| formula | symmetry | theory | remark | result |
|---|---|---|---|---|
| WTa₂ | P-1, triclinic | r²SCAN | - | unit cell volume (6 atoms) 103.5 Å³; volume per atom 17.25 Å³ |
| Sc₃TiPd₁₂ | P-3m1, trigonal | PBEsol | - | unit cell volume 242.0 Å³; number of atoms in the cell 16; volume per atom 15.13 Å³ |
| Sc₂RuIr | Cmmm, orthorhombic | MACE-MPA-0 (machine-learned potential) | - | unit cell volume 132.7 Å³; number of atoms in the cell 8 |
| InSeS₂ | P1, triclinic | PET-OMat-S+D3(BJ) (machine-learned potential) | - | unit cell volume 202.8 Å³; number of formula units Z 2 |
| ZnHg₃STe₃ | Pmm2, orthorhombic | r²SCAN | - | unit cell volume (8 atoms) 247.8 Å³ |
| ZrNb₂O₇ | Cm, monoclinic | r²SCAN+rVV10 | - | unit cell volume (60 atoms) 847.8 Å³ |
| Cs₂PbF₆ | P-3m1, trigonal | HSE06 | - | unit cell volume 187.6 Å³; number of formula units Z 1 |
| FeAl | Cmcm, orthorhombic | HSE06 | - | unit cell volume 108.9 Å³; number of formula units Z 4 |
| Zn₂Al₃ | R-3m, rhombohedral | SevenNet-0 (machine-learned potential) | - | unit cell volume (hexagonal axes) 242.9 Å³; number of atoms in the cell 15 |
| Li₆AgAuO₂ | P-6m2, hexagonal | SevenNet-0 (machine-learned potential) | - | unit cell volume (10 atoms) 145.1 Å³ |
| NbCoP | Pnma | SevenNet-l3i5 (machine-learned potential) | - | unit cell volume (12 atoms) 154.8 Å³; volume per atom 12.90 Å³ |
| B1 HfC | - | PBEsol | - | unit cell volume (Z = 4) 97.94 Å³ |
| Pt₄Pd₃ | Immm, orthorhombic | PBEsol | - | unit cell volume 207.1 Å³; number of formula units Z 2; volume per atom 14.79 Å³ |
| LaFeSi₃ | Fmm2, orthorhombic | PET-OMat-S (machine-learned potential) | - | unit cell volume 342.1 Å³; number of atoms in the cell 20; volume per atom 17.11 Å³ |
| KNaCoO₃ | I4mm, tetragonal | r²SCAN+U | - | unit cell volume (12 atoms) 163.8 Å³ |
| TiGeO₄ | Cmmm, orthorhombic | SevenNet-l3i5 (machine-learned potential) | - | unit cell volume (Z = 2) 122.7 Å³ |
| Fe₃Pt₁₃ | Amm2, orthorhombic | r²SCAN | - | unit cell volume (Z = 2) 477.4 Å³ |
| Sc2AlIn3Se6 | Cm | BEEF-vdW | doubtful: the cells may differ in a second way, such as a distortion that only some of them made, so their differences needn't come from the stated change | unit cell volume (24 atoms) 632.5 Å³ |
| In₁₃C₂ | R-3m, rhombohedral | HSE06 | - | unit cell volume (hexagonal axes) 1280 Å³; number of atoms in the cell 45; volume per atom 28.46 Å³ |
| Sc3Ti3Mn6Ge4Si2 | P-62m | r²SCAN | - | unit cell volume (18 atoms) 280.8 Å³; volume per atom 15.60 Å³ |
| BaZrSb2O8 | P-3m1 | PBEsol0 | - | unit cell volume 209.9 Å³; number of formula units Z 1; volume per atom 17.49 Å³ |
| Mg₆IrPd₂ | P-3m1, trigonal | PBEsol | - | unit cell volume 152.8 Å³; number of atoms in the cell 9 |
| Zr₂Ir₂SiGe | Pmn2₁, orthorhombic | rev-vdW-DF2 | - | unit cell volume (12 atoms) 197.9 Å³ |
| InAsSSe3 | P1 | PET-MAD-S 1.6 (machine-learned potential) | - | unit cell volume (Z = 1) 174.4 Å³ |